{"formula": "monoclinic Hf2RhIrAs2", "sg": "Pm, no. 6", "xc": "DFT-r2SCAN", "VB1–VB2 splitting [eV]": 0.00}
{"formula": "monoclinic Tl2HfI4Br2", "sg": "C2/m, no. 12", "xc": "r²SCAN+rVV10", "VB1–VB2 splitting [eV]": 0.11}
{"formula": "monoclinic yttrium tantalate (YTaO4)", "sg": "P21/c, no. 14", "xc": "DFT-r2SCAN", "VB1–VB2 splitting [eV]": 0.00}
{"formula": "Li3Mg5PbBi3", "sg": "R3m", "xc": "r²SCAN+rVV10", "VB1–VB2 splitting [eV]": 0.00}
{"formula": "C4H6N6O5", "sg": "P21", "xc": "r²SCAN+rVV10", "VB1–VB2 splitting [eV]": 0.05}
{"formula": "orthorhombic Sr2MgBiSb", "sg": "Cmc21, no. 36", "xc": "r²SCAN+rVV10", "VB1–VB2 splitting [eV]": 0.00}
{"formula": "rhombohedral PbLa2Br2", "sg": "R-3m, no. 166", "xc": "r²SCAN+rVV10", "VB1–VB2 splitting [eV]": 0.00}
{"formula": "monoclinic Na3Sc2(PO4)3", "sg": "Cc, no. 9", "xc": "DFT-r2SCAN", "VB1–VB2 splitting [eV]": 0.00}
{"formula": "orthorhombic NaIO2F2", "sg": "Cmcm, no. 63", "xc": "DFT-r2SCAN", "VB1–VB2 splitting [eV]": 0.00}
{"formula": "rhombohedral TlSrTeI", "sg": "R3m, no. 160", "xc": "r²SCAN+rVV10", "VB1–VB2 splitting [eV]": 0.37}
{"formula": "π-thulium borate", "xc": "DFT-r2SCAN", "VB1–VB2 splitting [eV]": 0.00}
{"formula": "rhombohedral CeRuH6", "sg": "R-3m, no. 166", "xc": "DFT-r2SCAN", "VB1–VB2 splitting [eV]": 0.30}
{"formula": "BiCoSeO6", "sg": "P-31c", "xc": "r²SCAN+U", "VB1–VB2 splitting [eV]": 0.14}
{"formula": "triclinic Tl2SiSe3", "sg": "P-1, no. 2", "xc": "r²SCAN+rVV10", "VB1–VB2 splitting [eV]": 0.02}
{"formula": "Na2Er2HfS6", "sg": "C2/m", "xc": "DFT-r2SCAN", "VB1–VB2 splitting [eV]": 0.00}
{"formula": "orthorhombic YZn3As3", "sg": "Ama2, no. 40", "xc": "DFT-r2SCAN", "VB1–VB2 splitting [eV]": 0.00}
{"formula": "monoclinic C10H12ClN3O3S", "sg": "Cc, no. 9", "xc": "r²SCAN+rVV10", "VB1–VB2 splitting [eV]": 0.06}
{"formula": "monoclinic Li2MgPt2O6", "sg": "C2/m, no. 12", "xc": "DFT-r2SCAN", "VB1–VB2 splitting [eV]": 0.09}
{"formula": "rhombohedral AgBr3", "sg": "R-3m, no. 166", "xc": "r²SCAN+rVV10", "VB1–VB2 splitting [eV]": 0.00}
{"formula": "rhombohedral Fr2HCl", "sg": "R-3m, no. 166", "xc": "r²SCAN+rVV10", "VB1–VB2 splitting [eV]": 2.21}
{"formula": "C3H13CaO11P", "sg": "P21", "xc": "r²SCAN+rVV10", "VB1–VB2 splitting [eV]": 0.00}
{"formula": "orthorhombic AgScSnTe3", "sg": "Cmcm, no. 63", "xc": "r²SCAN+rVV10", "VB1–VB2 splitting [eV]": 0.14}
{"formula": "triclinic Ag3Br5", "sg": "P-1, no. 2", "xc": "r²SCAN+rVV10", "VB1–VB2 splitting [eV]": 0.37}
{"formula": "monoclinic Rb2BiScTe4", "sg": "P2/m, no. 10", "xc": "r²SCAN+rVV10", "VB1–VB2 splitting [eV]": 0.00}